Calculated properties

orthorhombic CuSiO3 in Pmma, chlorine on the oxygen site (2-fold site), 1/18 substitution; r²SCAN+rVV10 (remark: not the ground state); net magnetic moment of the simulation cell (spin only) 5 Bohr magnetons; highest spin magnetic moment among all atomic sites 0.647 Bohr magnetons
hcp Ni in P6_3/mmc, substitutional iridium atom, 1/36 substitution; r²SCAN (remark: doubtful); net magnetic moment of the simulation cell (spin only) 25.14 Bohr magnetons
Ag2SbBS4 in Pmn21, neutral B-on-S antisite (site 1 of 3), 32-atom cell; r²SCAN+D3(BJ); net magnetic moment of the simulation cell (spin only) 1 Bohr magnetons; highest spin magnetic moment among all atomic sites 0.151 Bohr magnetons
Mg3Cd3Zn2Se8 in P-4, Sb substituting for Cd (site 2 of 2), 1 in 6; optB88-vdW (remark: doubtful); net magnetic moment of the simulation cell (spin only) 0.333 Bohr magnetons; highest spin magnetic moment among all atomic sites 0.080 Bohr magnetons
triclinic CuGaCl2I2 in P1, neutral vacancy on the gallium sublattice, 36 atoms per supercell; r²SCAN; net magnetic moment of the simulation cell (spin only) 1 Bohr magnetons; highest spin magnetic moment among all atomic sites 0.300 Bohr magnetons
beta-cristobalite SiO2 in I-42d, iridium on the silicon site, 25% Ir doping; Hartree-Fock; net magnetic moment of the simulation cell (spin only) 1 Bohr magnetons; highest spin magnetic moment among all atomic sites 0.610 Bohr magnetons
orthorhombic RuC4O4 in Ibam, boron on the carbon site (site 1 of 2), 1/16 substitution; r²SCAN+rVV10 (remark: doubtful: the moment doesn't fit the electron count, so bands are partly filled on this k-mesh); net magnetic moment of the simulation cell (spin only) 0.535 Bohr magnetons; highest spin magnetic moment among all atomic sites 0.011 Bohr magnetons
Föppl-structure LiO, lead on the lithium site (site 1 of 2), 1/36 substitution; WC; net magnetic moment of the simulation cell (spin only) 1 Bohr magnetons; highest spin magnetic moment among all atomic sites 0.087 Bohr magnetons
rhombohedral MgZn6O7 in R3m, neutral vacancy on the zinc sublattice (site 5 of 6), 42 atoms per supercell; PBE0; net magnetic moment of the simulation cell (spin only) 2 Bohr magnetons; highest spin magnetic moment among all atomic sites 0.620 Bohr magnetons
γ-InSe in R3m, vanadium on the selenium site (site 1 of 2), 1/14 substitution; rVV10; net magnetic moment of the simulation cell (spin only) 2.997 Bohr magnetons; highest spin magnetic moment among all atomic sites 2.423 Bohr magnetons
Cu2InMnSe4 in I-42m, Ti substituting for Mn, 1 in 4; HSE06; net magnetic moment of the simulation cell (spin only) 13 Bohr magnetons; highest spin magnetic moment among all atomic sites 4.429 Bohr magnetons
AgCuBiO4 in Imma, neutral Bi interstitial, 28-atom cell; HSEsol; net magnetic moment of the simulation cell (spin only) 1 Bohr magnetons; highest spin magnetic moment among all atomic sites 0.702 Bohr magnetons